Simulation summary

With PET-OMAD-S (machine-learned potential), we obtain for Cu₆TiIn in Pmm2 (1 + 1 superlattice) a shear modulus (Hill average) of 39.27 GPa, a Young's modulus (Hill average) of 107.2 GPa, a highest zone-centre vibration of the computed cell of 257.3 cm⁻¹, a Poisson's ratio (Hill average) of 0.364, a longitudinal speed of sound in a polycrystal of 4.609 km/s and a transverse speed of sound in a polycrystal of 2.129 km/s.
Calculations on SrCoO₂ in P3₁21 with HSE06 hybrid DFT yield a net magnetic moment of 0.75 μB per atom.
With r2SCAN+rVV10, we obtain for the TaO₂(100) (P4₂/mnm)/SiTe₂(0001) (P3̄m1) interface a work of separation of 0.58 J/m², a shortest distance across of 2.60 Å and a contact potential of -0.52 eV.
Calculations on Li₄NiRuO₆ in C2 with r2SCAN+U yield an elastic constant (C46) of -9.9 GPa.
With r2SCAN+rVV10, we obtain for Fm-3m Ag(110) on P63/mcm Hf5Al3N(10-10) a work of separation of 2.58 J/m², a shortest distance across of 2.51 Å and a contact potential of -0.468 eV.
With r2SCAN with HSE06 band edges, we obtain for Cu₃Sb/a-Al₂O₃ (remark: a learned potential made the glass; doubtful) a hole barrier of 3.971 eV.
Calculations on AgIn8Bi2 in C2/m with r2SCAN meta-GGA yield a resistivity times mean free path along worst axis of 16.8 ×10⁻¹⁶ Ω m².
With optB88-vdW, we obtain for LiVPtCd in F-43m a calculated smallest direct gap of 0.387 eV.